First-principles data

Q: What does r2SCAN give for intermetallic Co2FePd in P4/nmm (remark: another spin order may be lower)?
A: The total spin moment is 7.00 μB/formula unit.

Q: What does r2SCAN give for lanthanum hafnium nitride (La4HfN5) in R-3m?
A: The total spin moment is 0.00 μB/formula unit.

Task: estimate the r²SCAN+U result for Sr2YGaCr2O7 in Ima2.
Answer: total spin moment 0.00 μB/formula unit

Q: What does r2SCAN give for LaHfN2 in R-3m?
A: The total spin moment is 0.00 μB/formula unit.

Q: What does r2SCAN give for cobalt tantalum oxide (Co2TaO6) in P-31m?
A: The total spin moment is 1.00 μB/formula unit.

Q: What does PBEsol give for trimanganese silicide in Pm-3m?
A: The total spin moment is 4.80 μB/formula unit.

Q: What does r2SCAN give for Mg2MnAsN in P4/mmm?
A: The total spin moment is 0.00 μB/formula unit.

Task: estimate the r2SCAN result for MgZnSiO4 in R-3.
Answer: total spin moment 0.00 μB/formula unit

Q: What does r²SCAN+rVV10 give for potassium manganese zirconium selenide (K2MnZr2Se6) in C2/m?
A: The total spin moment is 0.00 μB/formula unit.

Q: What does PBE0 give for EuLu6ZrMo12O48 in P1 (remark: the magnetic order is undecided)?
A: The total spin moment is 7.00 μB/formula unit.

Q: What does r²SCAN+rVV10 give for IrTa9S20 in P-1?
A: The total spin moment is 0.00 μB/formula unit.

Task: estimate the r2SCAN result for intermetallic Na15Sn4 in I-43d.
Answer: total spin moment 0.00 μB/formula unit